Computed values

With r2SCAN+rVV10, we obtain for monoclinic CmBr₂Cl (space group No. 6) a minimum Cm–Cl interatomic distance of 2.84 angstrom and a minimum Cm–Br interatomic distance of 2.98 angstrom.

With r2SCAN+rVV10, we obtain for monoclinic Ca₄SbAsI₂ (space group No. 10) a shortest Ca–As bond length of 2.92 angstrom, a shortest Ca–Sb bond length of 3.03 angstrom and a shortest Ca–I bond length of 3.36 angstrom.